First-principles data

| Formula | Symmetry | Theory | Energy released on reaction with solid magnesium [eV per Mg atom] | Weight gain in the first step of magnesium uptake [%] |
|---|---|---|---|---|
| Sc2B2O | #194 | DFT-r2SCAN | 0.00 | 0.0 |